crystal, symmetry, method, result
In5SnSr2, #107, DFT-r2SCAN, mean Bader charge on strontium atoms 1.35 e; mean Bader charge on indium atoms -0.36 e; mean Bader charge on tin atoms -0.89 e
Bi2MnO6Zn, #146, r²SCAN+U, absolute value of the spin moment μS at the Mn site (SOC included) 2.62 μB